| Crystal | Symmetry | Case | Functional | Remark | Result |
|---|---|---|---|---|---|
| La2Pt4Si3Sb | #115 | - | r²SCAN | - | size of the Sb NMR quadrupolar coupling CQ 218 MHz; highest Sb NQR frequency 65.4 MHz |
| TaSb | P213 | on the lattice of ScSb | rev-vdW-DF2 | - | DOS within ~0.2 eV of EF 0.954 states/eV per atom |
| Ba5Mg4In4 | #87 | - | r²SCAN | - | size of the In NMR quadrupolar coupling CQ 104 MHz; highest In NQR frequency 17.4 MHz |
| MgHgPb2As3P | #1 | - | PET-OMAD-S+D3(BJ) (machine-learned potential) | - | min. optical phonon freq. at Γ (imag. as negative) 25.83 cm-1 |
| cubic Zn3N2 | - | holes | HSE06+SOC | - | largest ratio of power factor to scattering time at 300 K 20 ×10¹⁰ W/(m K² s); largest ratio of power factor to scattering time at 600 K 50 ×10¹⁰ W/(m K² s); largest ratio of power factor to scattering time at 900 K 76 ×10¹⁰ W/(m K² s) |
| W2ReS4Se2 | #8 | ultrathin sheet, 1 layer | r2SCAN+D3(BJ) | doubtful | work function Φ 4.14 eV |
| Sc5S2 | #15 | - | r²SCAN | - | net magnetization 0.00 Bohr magnetons per atom |
| 1T-TaTe2 | #164 | - | r2SCAN+rVV10 | - | first-neighbor distance r(Ta–Te) 2.79 Å |
| CrFe2Ir9 | P4/mmm | - | r²SCAN | - | volume 13.8 A^3/atom |
| Fe7Cr6 | #166 | +2% biaxial strain in the (0001) plane | GGA-PBEsol | doubtful | net magnetization 0.27 Bohr magnetons per atom |
| double perovskite La2MgTiO6 | - | on the r2SCAN structure | r2SCAN0 | - | theoretical band-gap energy 6.02 eV |
| Be in place of Ge or Si at the interface of Ge on Si(110) | - | 1.59×10¹⁴ per cm² | r²SCAN | - | ΔE vs. main interface site (Ge site, Ge interior) -0.17 eV |
| La3SO3 | #148 | neutral copper interstitial, 28-atom cell | r2SCAN+D3(BJ) | doubtful: the run may have ended in a false, metastable or unconverged electronic or spin state | theoretical widest band gap in the vicinity of the Fermi level 2.451 eV; theoretical energy gap between occupied and unoccupied states 0.000 eV |
| Ba2NiPt3Sb4 | #115 | - | r²SCAN | - | bulk resistivity times mean free path along the axis where the product is largest 46.2 ×10⁻¹⁶ Ω m² |
| Sc3Rh2Pd | #123 | - | r²SCAN | - | unscreened plasma energy of the conduction electrons 4.99 eV; lowest of the three principal unscreened plasma energies 4.06 eV; lowest bulk plasmon energy 11.08 eV; negative of the ratio of the real to the imaginary part of the permittivity at 633 nm 0.47; fraction of incident sunlight absorbed by an opaque specimen 40 %; visible light transmittance of a 10 nm film 47 % |
| CsBa(BH4)3 | P21212 | - | r²SCAN | - | distance to the convex hull 0.0 meV per atom; cohesive energy 3.37 eV atom⁻¹; crystallographic density Dx 2.47 g/cc |